r2SCAN predicts that CdAlSbTe (R3m) has a volume of the conventional unit cell (hexagonal axes) of 384.1 Å³ and a number of atoms in the cell of 12.
BEEF-vdW gives SnPd2Li (Fm-3m) a volume of the conventional unit cell (Z = 4) of 261.5 Å³ and a volume per atom of 16.35 Å³.
r2SCAN gives Nb2CdMgS7 (C2) a volume of the conventional unit cell of 559.8 Å³ and a number of formula units Z of 2.
r2SCAN gives VNbB8 (C2/m) a volume of the conventional unit cell (Z = 2) of 170.1 Å³.